DFT results

* zirconium thallium carbide (space group R-3m, No. 166), spin-orbit: if heavy: the Boltzmann equation for a metal (r2SCAN, scaled by Ziman's formula, with PBEsol's spin-orbit correction) phonon-limited resistivity at 77 K from the Ziman formula (r2SCAN, including any spin-orbit correction) 2.44 μΩ cm
* Ca2Hf2N3 (space group R-3m, No. 166), spin-orbit: if heavy: the Boltzmann equation for a metal (r2SCAN, scaled by Ziman's formula, with PBEsol's spin-orbit correction) phonon-limited resistivity at 77 K from the Ziman formula (r2SCAN, including any spin-orbit correction) 2.15 μΩ cm